Within r2SCAN+U, FeTiRuO₆ (space group P3̄1c) is found to have a distance to the convex hull of 46 meV per atom and a density of 5.34 g/cm3. AgAsP₂Se₆ (space group R3̄) was studied in r2SCAN+rVV10, where its distance to the convex hull equals 0.0 meV per atom, its cohesive energy per atom equals 3.09 eV/atom and its density equals 4.90 g/cm3. Within r2SCAN+rVV10, SnGe₂Se₂S (space group Cmc2₁) is found to have a distance to the convex hull of 173 meV per atom, a cohesive energy per atom of 3.51 eV/atom, a density of 3.94 g/cm3 and a formation energy per atom including spin-orbit coupling of -0.163 eV/atom. TlGdCu₂F₈ (space group I422) was studied in DFT-r2SCAN, where its distance to the convex hull equals 38 meV per atom, its cohesive energy per atom equals 4.43 eV/atom, its density equals 6.04 g/cm3 and its formation energy per atom including spin-orbit coupling equals -2.669 eV/atom. Tl₄Ru₂OCl₁₀ (space group I4/mmm) was studied in r2SCAN+rVV10, where its distance to the convex hull equals 0.0 meV per atom, its cohesive energy per atom equals 3.38 eV/atom, its density equals 5.37 g/cm3 and its formation energy per atom including spin-orbit coupling equals -1.058 eV/atom. CuMgInTe3 (space group Cm) was studied in r2SCAN+rVV10, where its distance to the convex hull equals 27 meV per atom, its cohesive energy per atom equals 3.22 eV/atom, its density equals 5.22 g/cm3 and its formation energy per atom including spin-orbit coupling equals -0.531 eV/atom. Within DFT-r2SCAN, Rb₂Pb₂(CO₃)₃ (space group I2₁3) is found to have a distance to the convex hull of 0.0 meV per atom, a cohesive energy per atom of 5.12 eV/atom, a density of 5.22 g/cm3 and a formation energy per atom including spin-orbit coupling of -1.606 eV/atom. RbAu(SO4)2 (space group P-1) was studied in DFT-r2SCAN, where its distance to the convex hull equals 0.0 meV per atom, its cohesive energy per atom equals 4.06 eV/atom, its density equals 4.43 g/cm3 and its formation energy per atom including spin-orbit coupling equals -1.337 eV/atom. Within r2SCAN+rVV10, kermesite (antimony oxysulfide) (space group P1̄) is found to have a distance to the convex hull of 0.0 meV per atom, a cohesive energy per atom of 3.62 eV/atom, a density of 4.83 g/cm3 and a formation energy per atom including spin-orbit coupling of -0.689 eV/atom. When it is measured, the density is 4.5 g/cm³ (kermesite). Within DFT-r2SCAN, Ac₂MgH₈ (space group Imm2) is found to have a distance to the convex hull of 32 meV per atom, a cohesive energy per atom of 3.03 eV/atom, a density of 6.12 g/cm3 and a formation energy per atom including spin-orbit coupling of -0.530 eV/atom. Ag₈TiS₆ (space group Pmn2₁) was studied in DFT-r2SCAN, where its distance to the convex hull equals 0.0 meV per atom, its cohesive energy per atom equals 3.43 eV/atom and its density equals 6.01 g/cm3. Within r2SCAN+U, CrZrF₆ (space group I4/mmm) is found to have a distance to the convex hull of 37 meV per atom and a density of 3.06 g/cm3. Ba₂WS₅ (space group I4mm) was studied in r2SCAN+rVV10, where its distance to the convex hull equals 57 meV per atom, its cohesive energy per atom equals 5.06 eV/atom, its density equals 4.75 g/cm3 and its formation energy per atom including spin-orbit coupling equals -1.529 eV/atom. Tl₉YTe₆ (space group I4/m) was studied in r2SCAN+rVV10, where its distance to the convex hull equals 0.0 meV per atom, its cohesive energy per atom equals 3.11 eV/atom, its density equals 8.64 g/cm3 and its formation energy per atom including spin-orbit coupling equals -0.514 eV/atom. Na₂PbSnF₆ (space group R3) was studied in DFT-r2SCAN, where its distance to the convex hull equals 36 meV per atom, its cohesive energy per atom equals 4.01 eV/atom, its density equals 5.09 g/cm3 and its formation energy per atom including spin-orbit coupling equals -2.618 eV/atom. Cu2C4N2H4SI2 (space group P-1) was studied in r2SCAN+rVV10, where its distance to the convex hull equals 192 meV per atom, its cohesive energy per atom equals 4.35 eV/atom, its density equals 3.67 g/cm3 and its formation energy per atom including spin-orbit coupling equals -0.074 eV/atom. RbTlThCl₆ (space group P3̄1c) was studied in r2SCAN+rVV10, where its distance to the convex hull equals 88 meV per atom, its cohesive energy per atom equals 4.13 eV/atom, its density equals 3.85 g/cm3 and its formation energy per atom including spin-orbit coupling equals -2.172 eV/atom. InSnF₃ (space group Cm) was studied in r2SCAN+rVV10, where its distance to the convex hull equals 97 meV per atom, its cohesive energy per atom equals 3.93 eV/atom, its density equals 5.01 g/cm3 and its formation energy per atom including spin-orbit coupling equals -2.167 eV/atom. C₁₄H₁₄Cl₂N₄Pb (space group P2/c) was studied in r2SCAN+rVV10, where its distance to the convex hull equals 223 meV per atom, its cohesive energy per atom equals 4.83 eV/atom, its density equals 2.10 g/cm3 and its formation energy per atom including spin-orbit coupling equals -0.093 eV/atom. Ag₃ZrBr₇ (space group Cm) was studied in r2SCAN+rVV10, where its distance to the convex hull equals 49 meV per atom, its cohesive energy per atom equals 3.26 eV/atom and its density equals 5.00 g/cm3. Within DFT-r2SCAN, Eu₃P₆O₆N₈ (space group P3̄) is found to have a distance to the convex hull of 0.0 meV per atom, a cohesive energy per atom of 5.31 eV/atom and a density of 5.09 g/cm3. Na3Ca2RuO6 (space group C2/m) was studied in DFT-r2SCAN, where its distance to the convex hull equals 0.0 meV per atom, its cohesive energy per atom equals 4.71 eV/atom and its density equals 3.82 g/cm3. Hf2N2S (space group P63/mmc) was studied in DFT-r2SCAN, where its distance to the convex hull equals 0.0 meV per atom, its cohesive energy per atom equals 7.05 eV/atom, its density equals 9.75 g/cm3 and its formation energy per atom including spin-orbit coupling equals -1.991 eV/atom. RbTlAl₂Br₈ (space group R3̄) was studied in r2SCAN+rVV10, where its distance to the convex hull equals 8 meV per atom, its cohesive energy per atom equals 3.27 eV/atom, its density equals 4.00 g/cm3 and its formation energy per atom including spin-orbit coupling equals -1.371 eV/atom.